P3221 SiO2(10-10) on R-3m Sr3P2O8(01-12), fit 2 was studied in r²SCAN+rVV10, where its shortest distance across equals 1.66 Å.
Within r²SCAN, In4PAs2Sb [Pmm2] (remark: without LO-TO splitting) is found to have a highest zone-center phonon of 305 cm-1.